[r2SCAN0] CeB₄ (cerium tetraboride) (space group No. 127): unit cell volume (20 atoms) = 217.0 Å³
[vdW-DF2] NbPCl (space group No. 156): unit cell volume = 71.87 Å³, number of atoms in the cell = 3, volume per atom = 23.96 Å³
[r2SCAN meta-GGA] L11 PdPt: unit cell volume (hexagonal axes) = 90.34 Å³, number of atoms in the cell = 6, volume per atom = 15.06 Å³
[PET-OMat-S (machine-learned potential)] LaCoCuSi₂ (space group No. 119): unit cell volume (Z = 2) = 166.4 Å³
[r2SCAN meta-GGA] CaHgBr2 (space group R-3m): unit cell volume (hexagonal axes, Z = 3) = 503.8 Å³
[r2SCAN meta-GGA] La₆ZnAl₃ (space group No. 11): unit cell volume (Z = 2) = 575.0 Å³
[MACE-MPA-0 (machine-learned potential)] GeSn₂SiO₈ (space group No. 12): unit cell volume (24 atoms) = 255.5 Å³
[SevenNet-l3i5 (machine-learned potential)] In₂Al₂Sb₃As (space group No. 115): unit cell volume (8 atoms) = 253.3 Å³
[r2SCAN meta-GGA] Ac₃O₃(BO₃) (space group No. 36): unit cell volume = 669.2 Å³, number of formula units Z = 4
[r2SCAN meta-GGA] ZrMoWN₃ (space group No. 36): unit cell volume (24 atoms) = 259.1 Å³
[SevenNet-l3i5 (machine-learned potential)] Sn₂Ge₂S₅Se₃ (space group No. 8): unit cell volume = 573.1 Å³, number of atoms in the cell = 24
[MACE-MPA-0+D3(BJ) (machine-learned potential)] ZrPtSi (space group No. 62): unit cell volume (12 atoms) = 193.2 Å³
[DFT (PBEsol)] CoNi (space group No. 166): unit cell volume (hexagonal axes, Z = 3) = 62.74 Å³, volume per atom = 10.46 Å³
[r2SCAN meta-GGA] Mg₂ZnGa (space group No. 123): unit cell volume (4 atoms) = 71.96 Å³, volume per atom = 17.99 Å³
[BEEF-vdW] Mo₂TiTe₆ (space group No. 148): unit cell volume (hexagonal axes) = 743.4 Å³, number of atoms in the cell = 27
[r2SCAN meta-GGA] ZrCoNiSn (space group F-43m): unit cell volume = 248.5 Å³, number of formula units Z = 4